First-principles data

* HfTiMnRh in F-43m: r²SCAN ε″ (interband, 3 eV) 22, ε″ (interband, 5 eV) 18
* Ti₂Co₅SiB₂ in P4/mbm, no. 127: r²SCAN number of electrons in occupied 2p states per B atom 2.8, occupied B 2p band center relative to the Fermi level -4.67 eV
* Cu₂MnSnS₄ in Aem2, no. 39: PBEsol+DMFT largest lasting magnetic moment of any d shell in the paramagnetic regime 4.404 μ_B, max. d-shell μ_inst 4.456 μ_B
* NbCl5 in P21/c: r2SCAN+rVV10 heat of formation -1.6 eV atom⁻¹ [experiment: NbCl5 (C2/m): formation enthalpy = -797.1 kJ/mol (298 K)]
* MgZn2CdTe4 in Pm: PBEsol calculated energy band gap 1.0 eV
* InTiMoO₆ in P4₂nm, no. 102: r2SCAN+U number of electrons in occupied 5s states per In atom 0.5, In 5s-band center vs. VBM (occupied states) -5.73 eV, number of electrons in occupied 5p states per In atom 0.6, In 5p-band center vs. VBM (occupied states) -4.33 eV, number of electrons in occupied 3d states per Ti atom 1.8, Ti 3d-band center vs. VBM (occupied states) -3.86 eV
* CsRb₂PdF₅ in P4/mbm, no. 127: r²SCAN Pugh's ratio B/G 2.10, longitudinal sound velocity 3.19 km/s, transverse acoustic velocity 1.72 km/s, average sound speed v_avg 1.92 km/s, θD 210 K, glass limit of κ_lat 0.50 W/mK
* chalcopyrite AgAlS2 in I-42d, interstitial S: r2SCAN with HSE06 band edges (2+/+) CTL above the VBM 0.20 eV, (2+/+) CTL below the CBM 2.95 eV, (+/0) CTL above the VBM 0.65 eV, (+/0) CTL below the CBM 2.50 eV, (0/2−) CTL above the VBM 2.45 eV, (0/2−) CTL below the CBM 0.70 eV